Simulation summary

formula; space group; theory; result
NdP3O9; No. 20; r2SCAN; "elastic constant C44 14.7 GPa; elastic constant C55 20.5 GPa; elastic constant C66 30.0 GPa"
FeNpO4; No. 14; HSE06; calculated band gap Eg 1.32 eV
ordered WS0.5Se1.25Te0.25; No. 156; PBE0@PBE; calculated band gap Eg 1.45 eV
Sc5Ni4Ag; No. 123; r2SCAN; "unscreened free-electron (Drude) plasma energy 5.72 eV; smallest eigenvalue of the unscreened plasma frequency tensor 5.46 eV; first (lowest) plasmon energy 12.58 eV; Q_LSP (−ε′/ε″) at 633 nm 0.13; solar-weighted absorptance of an optically thick sample 41 %; luminous transmittance of a 10 nm thick film 49 %"
SrLaN4; No. 5; PBEsol; atomic volume 14.5 A^3/atom
akatoreite (Mn9Al2Si8O24(OH)8); -; r2SCAN+U; "number of electrons in occupied 3d states per Mn atom 5.2; mean energy of the filled manganese 3d states measured from the valence band edge -2.39 eV; number of electrons in occupied 3p states per Al atom 0.7; mean energy of the filled aluminum 3p states measured from the valence band edge -5.99 eV; number of electrons in occupied 1s states per H atom 0.3; mean energy of the filled hydrogen 1s states measured from the valence band edge -7.60 eV"
ZrCu4Al2; No. 11; r2SCAN; "EFG Vzz (Zr) 3.15 ×10²¹ V/m²; EFG asymmetry parameter η at the Zr site 0.27; size of the Zr NMR quadrupolar coupling CQ 13.4 MHz; Zr NQR frequency ν_NQR (highest line) 3.97 MHz"
VPdAu; No. 107; r2SCAN; "elastic constant C11 231 GPa; elastic constant C12 87.7 GPa; elastic constant C13 133 GPa; elastic constant C33 235 GPa; elastic constant C44 77.8 GPa; elastic constant C66 36.2 GPa"